Computed values

formula, space group, method, result
ZrNb2Pd9, I4/mmm, r²SCAN, interband contribution to ε_2 at 0.5 eV 15; interband contribution to ε_2 at 0.75 eV 13; interband contribution to ε_2 at 1 eV 19; interband contribution to ε_2 at 1.25 eV 23; interband contribution to ε_2 at 1.5 eV 25; interband contribution to ε_2 at 2 eV 27
LaPtGe2Sn, I4mm, HSE, cell volume per atom 22.0 Å3/atom